DFT results

Compound  Symmetry  Case  Theory  Result
Ba2Ag3In  Cm  -  r2SCAN  plasma energy 2.28 eV; vF,rms 3.60 ×10⁵ m/s; electrical resistivity times electron MFP 38.5 ×10⁻¹⁶ Ω m²; minimum unscreened plasma frequency 1.77 eV; highest plasma frequency ωp in any direction 2.78 eV; product of resistivity and electron mean free path along the most favourable axis 31.9 ×10⁻¹⁶ Ω m²
ordered TiGa₀.₅Al₀.₅  P4/mmm  -  r2SCAN  ΔHf -0.48 eV/atom
Cs3NaMg2Pb2  Pm  -  r2SCAN  electron effective mass for density of states calculations 0.20 mₑ; effective density of states for electrons at T = 300 K 2.2e+18 per cm³; E_CB2 − E_CB1 0.17 eV; hole effective mass 1.7 mₑ; mdh* 3.5 mₑ; valence band effective density of states Nv at 300 K 1.6e+20 per cm³
TaNiB  Pnma  (112) surface, no spin  r2SCAN  electron work function 4.57 eV